Computed values

crystal	space group	case	theory	remark	result
Ag2HgSiO4	Pmn21	-	MACE-MPA-0 (machine-learned potential)	without LO-TO splitting	top zone-centre optical mode 787 cm^-1
BiMoTi4	C2/m, no. 12	-	DFT-r2SCAN	-	bulk resistivity times mean free path along the axis where the product is largest 42.1 ×10⁻¹⁶ Ω m²
MgAgAs-type SnAuEr(1 1 0)	-	terminated by SnAuEr over SnAuEr, from the bulk band edges	DFT-HSE06	4f levels left out	E_vac − E_VBM 4.06 eV
Sn4Au	I41/a, no. 88	-	DFT-r2SCAN	-	bare Drude plasma energy 6.17 eV; minimum unscreened ħω_p over polarizations 6.04 eV; lowest plasmon energy 13.07 eV; localised surface plasmon Q factor (−ε1/ε2) for 633 nm light 0.98; fraction of incident sunlight absorbed by an opaque specimen 21 %; visible light transmittance of a 10 nm film 14 %
GaIn2Mg3	Cmmm, no. 65	-	DFT-r2SCAN	-	In 5s electron count per atom (filled states) 1.4; DOS-weighted average of E − EF over occupied In 5s states -5.47 eV; In 5p electron count per atom (filled states) 2.8; DOS-weighted average of E − EF over occupied In 5p states -3.07 eV; Ga 4s electron count per atom (filled states) 1.5; DOS-weighted average of E − EF over occupied Ga 4s states -5.86 eV
In3Ag8(1 0 0)	C2/m, no. 12	13.5 Å thin film	DFT-r2SCAN	-	computed energy gap 0.00 eV
HfRbF5	Cmce, no. 64	-	DFT-HSE06	-	computed smallest valence-to-conduction band separation at the same k-point 9.14 eV; computed fundamental gap including spin–orbit effects 9.09 eV; computed direct band gap with SOC 9.11 eV
trigonal La2O2Se(01-11) on a tetragonal CuInS2(101) substrate	-	-	r2SCAN+rVV10	-	work of separation (WoS) 0.655 J m-2; minimum interfacial distance 2.06 angstrom; interfacial dipole -1.10 eV
c-In2O3	-	carbon dopant on an oxygen site (CO)	DFT-HSE06	C_O(+6) may not be converged; the host may rearrange around C_O(+4)	E(4+/6+) - E_VBM 1.34 eV; E_CBM - E(4+/6+) 1.26 eV
BaBiAsO6	P312	-	DFT-r2SCAN	-	formation energy relative to the convex hull 106 meV per atom; atomisation energy per atom 4.37 eV per atom; volumetric mass density 6.15 g/cm^3; formation energy E_f calculated with spin–orbit coupling (SOC) -1.629 eV per atom
monoclinic WGd2O6	-	-	DFT-HSE06	-	computed energy gap 4.11 eV
ordered Sc2Te0.5Se0.5(0 0 1)	P21/m, no. 11	terminated by Te over Sc	DFT-r2SCAN	-	displacement of surface tellurium atoms away from the middle of the slab 0.05 angstrom
Ni2Zr3Hf2	C2/m, no. 12	-	DFT-r2SCAN	-	partial DOS of Hf 5d states at EF per eV and Hf atom 1.12; partial DOS of Zr 4d states at EF per eV and Zr atom 0.85; partial DOS of Ni 3d states at EF per eV and Ni atom 0.38
Sr2Pd3Sb	R-3m	-	DFT-r2SCAN	-	bare Drude plasma energy 4.20 eV; minimum unscreened ħω_p over polarizations 3.58 eV; lowest plasmon energy 10.64 eV; localised surface plasmon Q factor (−ε1/ε2) for 633 nm light 0.24; fraction of incident sunlight absorbed by an opaque specimen 41 %; visible light transmittance of a 10 nm film 38 %
LaIrCuZn	R3m	on the lattice of SrIrCuZn	MACE-MPA-0 (machine-learned potential)	without LO-TO splitting	top zone-centre optical mode 203 cm^-1
ZnRh2Fe	P4/mmm, no. 123	-	DFT-r2SCAN	-	plasma energy ħω_p 4.25 eV; root-mean-square Fermi velocity 5.09 ×10⁵ m/s; resistivity–mean free path product (ρλ) 14.4 ×10⁻¹⁶ Ω m²; ωp,min 3.69 eV; maximum plasma frequency 5.19 eV; ρ × λ (best axis) 9.79 ×10⁻¹⁶ Ω m²